Calculated properties

## TlSiS$_3$ [P$\bar{3}$1m]
HSE06+D3 results
unit cell volume: 229.7 Å³
number of formula units Z: 2
volume per atom: 22.97 Å³

## K4Pt2Te3Se [Cm]
PET-OMAD-S (machine-learned potential) results
unit cell volume (20 atoms): 610.7 Å³